Simulation summary

crystal & symmetry & method & result \\
\hline
tetragonal Pb2SnSTe2 & I4/mmm & HSE06 & cell volume (12 atoms) 378.5 Å³ \\
trigonal ordered Ge0.5Si2Sn0.5C2 & P3m1 & PET-MAD-S 1.6 (machine-learned potential) & cell volume (10 atoms) 132.0 Å³ \\